cubic trisodium antimonide
functional: HSE06 + SOC
intrinsic thermopower at 600 K: -618 μV K⁻¹
intrinsic thermopower at 900 K: -416 μV K⁻¹

Cs1 Rb1 Te3 (space group Cmc2_1, no. 36), (110) facet, 6.8 Å thick layer
functional: DFT-LDA
calculated bandgap: 1.08 eV

Hg3 Mg1 Se1 Te3 (space group R3m, no. 160), +1.6% biaxial strain in (0001), no Poisson relaxation
functional: GGA-PBEsol
strain energy: 4.922 meV per atom
average in-plane stress (σxx + σyy)/2 (tensile > 0): 1.446 GPa

N4 Nb1 V1 Zr2 (space group P3m1, no. 156)
functional: r2SCAN meta-GGA
ρab (phonon-limited, 300 K): 95.87 uOhm cm
300 K lattice-scattering resistivity along c: 75.97 uOhm cm
electron-phonon coupling constant λ: 0.806
electronic mean free path ℓ at 300 K: 2.749 nm

CaCo2As2 (space group I4/mmm), neutral As vacancy, 25-atom cell, from the pure elements
functional: SevenNet-l3i5 (machine-learned potential)
formation enthalpy: 2.47 eV

H4 Li1 N2 Rb1 (space group Pnma, no. 62), n-type carriers
functional: r²SCAN + SOC
absolute Seebeck coefficient S(T = 600 K) at doping level N = 1e+18 cm⁻³: -492 μV K⁻¹
absolute Seebeck coefficient S(T = 600 K) at doping level N = 1e+19 cm⁻³: -296 μV K⁻¹
absolute Seebeck coefficient S(T = 600 K) at doping level N = 1e+20 cm⁻³: -125 μV K⁻¹

Ni15 Pt1 Zn4 (space group P4/mmm, no. 123)
functional: r2SCAN meta-GGA
average volume of nickel atoms by Bader partitioning: 11.0 Å3
average volume of platinum atoms by Bader partitioning: 16.2 Å3
average volume of zinc atoms by Bader partitioning: 10.5 Å3

N2 O1 Zr2 (space group P1, no. 1), S(N), site 1a: 0.49 0.8 0.52
functional: r²SCAN with HSE06 band edges
(+/0) thermodynamic transition level above the valence band edge: 2.64 eV
donor ionization energy (+/0): 0.01 eV

cubic BaZrO3(100) covered by rock-salt ErAs(100)
functional: r²SCAN+rVV10
remark: this method failed a lab check: work of separation
work of separation per unit area: 1.41 J/m²

Al8 Hf1 Ni6 Pt4 Zn1 (space group I4/mmm, no. 139)
functional: GGA-PBEsol
elastic shear modulus: 68 GPa
E: 182 GPa

Ag1 Ba1 La1 O3 (space group P2_1/m, no. 11), mobile holes (h⁺)
functional: HSE06 + SOC
absolute Seebeck coefficient S(T = 300 K) at doping level N = 1e+18 cm⁻³: 769 μV K⁻¹
absolute Seebeck coefficient S(T = 300 K) at doping level N = 1e+19 cm⁻³: 571 μV K⁻¹
absolute Seebeck coefficient S(T = 300 K) at doping level N = 1e+20 cm⁻³: 372 μV K⁻¹
absolute Seebeck coefficient S(T = 300 K) at doping level N = 1e+21 cm⁻³: 170 μV K⁻¹

Ba3 S2 Se1 (space group Immm, no. 71), n-type carriers
functional: HSE06 + SOC
absolute Seebeck coefficient S(T = 600 K) at doping level N = 1e+18 cm⁻³: -588 μV K⁻¹
absolute Seebeck coefficient S(T = 600 K) at doping level N = 1e+19 cm⁻³: -390 μV K⁻¹
absolute Seebeck coefficient S(T = 600 K) at doping level N = 1e+20 cm⁻³: -200 μV K⁻¹
absolute Seebeck coefficient S(T = 600 K) at doping level N = 1e+21 cm⁻³: -62 μV K⁻¹